First-principles data

Within DFT (r2SCAN), tetragonal Ba₃Bi₂O₆ (barium bismuth oxide) [I4/mmm] is found to have a strongest infrared line wavenumber of 160 cm-1, an infrared intensity IIR of the strongest IR-active phonon of 5021 km/mol, a summed IR intensity ΣI_IR of 14275 km/mol and a highest infrared-active longitudinal optical mode frequency of 635 cm-1.
triclinic FeTi₃Sn₂(PO₄)₆ [P1] was studied in r2SCAN+U and HSE06, where its strongest infrared line wavenumber equals 987 cm-1, its infrared intensity IIR of the strongest IR-active phonon equals 3410 km/mol, its summed IR intensity ΣI_IR equals 48550 km/mol and its highest infrared-active longitudinal optical mode frequency equals 1258 cm-1.
monoclinic WO₂(TeO₃) [Cc] was studied in DFT (r2SCAN), where its strongest infrared line wavenumber equals 618 cm-1, its infrared intensity IIR of the strongest IR-active phonon equals 2461 km/mol, its summed IR intensity ΣI_IR equals 11634 km/mol and its highest infrared-active longitudinal optical mode frequency equals 997 cm-1.
Within r2SCAN+U and HSE06, murdochite-type Ni₆MnO₈ is found to have a strongest infrared line wavenumber of 423 cm-1, an infrared intensity IIR of the strongest IR-active phonon of 4280 km/mol, a summed IR intensity ΣI_IR of 8381 km/mol and a highest infrared-active longitudinal optical mode frequency of 651 cm-1.
monoclinic Mg₂V₃O₈ (magnesium vanadium oxide) [C2/m] was studied in r2SCAN+U and HSE06, where its strongest infrared line wavenumber equals 299 cm-1, its infrared intensity IIR of the strongest IR-active phonon equals 2428 km/mol, its summed IR intensity ΣI_IR equals 14678 km/mol and its highest infrared-active longitudinal optical mode frequency equals 853 cm-1.
Within DFT (r2SCAN), trigonal SrBiNbO₆ (strontium bismuth niobium oxide) [P-31c] is found to have a strongest infrared line wavenumber of 233 cm-1, an infrared intensity IIR of the strongest IR-active phonon of 3144 km/mol, a summed IR intensity ΣI_IR of 8922 km/mol and a highest infrared-active longitudinal optical mode frequency of 644 cm-1.
rhombohedral BaFe₂O(BO₃)₂ [R32] was studied in r2SCAN+U and HSE06, where its strongest infrared line wavenumber equals 1227 cm-1, its infrared intensity IIR of the strongest IR-active phonon equals 7477 km/mol, its summed IR intensity ΣI_IR equals 11394 km/mol and its highest infrared-active longitudinal optical mode frequency equals 1369 cm-1.
Within r2SCAN+rVV10 and r2SCAN, orthorhombic Ba₄Ag₄Si₂Te₉ [Pbam] is found to have a strongest infrared line wavenumber of 347 cm-1, an infrared intensity IIR of the strongest IR-active phonon of 386 km/mol, a summed IR intensity ΣI_IR of 2406 km/mol and a highest infrared-active longitudinal optical mode frequency of 374 cm-1.